Calculated properties

Ba2RhCu3Sb4 (space group P-4m2); r2SCAN; E_above_hull: 93 meV per atom; cohesive energy: 3.70 eV per atom; D(EF): 0.36 per eV per atom; band-structure Sommerfeld coefficient γ_band: 8.5 mJ/(mol K²); ρ: 7.42 g/cc; energy of formation including the spin-orbit interaction: -0.562 eV per atom
Zr5GaSb3 (space group #193); ab initio molecular dynamics (r²SCAN, at a learned potential's melting point); ΔH_fus (AIMD): 363.6 kJ/mol; volume change on melting: 12.1 %; volume of the solid at the calculated melting point from ab initio molecular dynamics: 22.83 Å^3/atom; mass density of the liquid phase from first-principles molecular dynamics at the computed melting point: 6.42 g/cc; AIMD mean atomic diffusivity in the liquid at the calculated Tm: 1.8 10⁻⁵ cm²/s; N(EF) of the liquid at the calculated Tm (AIMD): 0.84 per eV and atom
LaCrTeO6 (space group #163); r²SCAN+U; constant-volume heat capacity at 50 K: 26.1 J/(mol K); constant-volume heat capacity at 100 K: 63.9 J/(mol K); constant-volume heat capacity at 200 K: 127.8 J/(mol K); constant-volume heat capacity at 298 K: 165.6 J/(mol K); constant-volume heat capacity at 600 K: 206.1 J/(mol K); constant-volume heat capacity at 1000 K: 217.8 J/(mol K)
TlMn(PO4)2 (space group #148); r²SCAN+U; E_above_hull: 96 meV per atom; D(EF): 0.26 per eV per atom; band-structure Sommerfeld coefficient γ_band: 7.4 mJ/(mol K²); ρ: 5.26 g/cc; energy of formation including the spin-orbit interaction: -1.990 eV per atom
BaAl3Ge (space group #107); r2SCAN; E_above_hull: 62 meV per atom; cohesive energy: 3.66 eV per atom; D(EF): 0.42 per eV per atom; band-structure Sommerfeld coefficient γ_band: 4.95 mJ/(mol K²); ρ: 4.19 g/cc
NiAu2Zn5 (space group I4/mmm); r2SCAN; E_above_hull: 57 meV per atom; cohesive energy: 2.52 eV per atom; D(EF): 0.24 per eV per atom; band-structure Sommerfeld coefficient γ_band: 4.56 mJ/(mol K²); ρ: 11.44 g/cc; energy of formation including the spin-orbit interaction: -0.167 eV per atom
alpha-Ti (space group P63/mmc); PBEsol+DMFT; Sommerfeld coefficient: 2.717 mJ/(mol K²); vs lab value: Sommerfeld coefficient = 3.5 mJ/(mol K²) (hex)
SrIn2Sn2 (space group #139); r2SCAN; E_above_hull: 72 meV per atom; cohesive energy: 2.94 eV per atom; D(EF): 0.36 per eV per atom; band-structure Sommerfeld coefficient γ_band: 4.30 mJ/(mol K²); ρ: 6.02 g/cc; energy of formation including the spin-orbit interaction: -0.320 eV per atom
YB2C (space group #55); r2SCAN; E_above_hull: 0.0 meV per atom; cohesive energy: 6.64 eV per atom; D(EF): 0.20 per eV per atom; band-structure Sommerfeld coefficient γ_band: 1.92 mJ/(mol K²); ρ: 4.73 g/cc
Y3NiTe (space group #11); PBEsol+DMFT; Sommerfeld coefficient: 13.020 mJ/(mol K²)
MgAlFe2Ni4C2 (space group I4/mmm); PBEsol+DMFT; Sommerfeld coefficient: 23.32 mJ/(mol K²)
NbIr3 (space group Pm-3m); r2SCAN; lowest zone-centre optic mode frequency (negative when imaginary): 135.7 cm^-1; linear CTE α_avg (300 K): 6.157 ×10⁻⁶ K⁻¹; average Grüneisen parameter at room temperature: 2.348; Cp at room temperature: 97.20 J/(mol K); entropy at 298.15 K: 133.48 J/(mol K)